Task: estimate the DFT-PBEsol result for rhombohedral ZrAg₂Cl₆ in R3̄, rhombohedral.
Answer: volume of the conventional unit cell (hexagonal axes) 662.2 Å³ and number of atoms in the cell 27

Task: estimate the DFT (r2SCAN) result for cubic Ni₁₃Co₁₆ in I4̄3m, cubic.
Answer: volume of the conventional unit cell (Z = 2) 628.1 Å³

Q: What does vdW-DF-C09 give for monoclinic MoWS₃Te in P2₁/m, monoclinic?
A: The volume of the conventional unit cell is 233.8 Å³, the number of formula units Z is 2 and the volume per atom is 19.48 Å³.

Q: What does r2SCAN+rVV10 give for triclinic GeWTe₃ in P1̄, triclinic?
A: The volume of the conventional unit cell (60 atoms) is 1640 Å³.

Q: What does DFT-PBE give for orthorhombic CdHgLi₂O₂BrCl in Pmma, orthorhombic?
A: The volume of the conventional unit cell (16 atoms) is 305.4 Å³ and the volume per atom is 19.09 Å³.

Q: What does WC give for LiLaSTe in P3m1?
A: The volume of the conventional unit cell is 115.1 Å³, the number of formula units Z is 1 and the volume per atom is 28.78 Å³.

Q: What does SevenNet-l3i5 (machine-learned potential) give for hexagonal Laves phase TaFe₂?
A: The volume of the conventional unit cell is 153.5 Å³ and the number of formula units Z is 4.

Q: What does r2SCAN+U give for orthorhombic OsFeBa₃O₇ in Amm2, orthorhombic?
A: The volume of the conventional unit cell (24 atoms) is 420.7 Å³.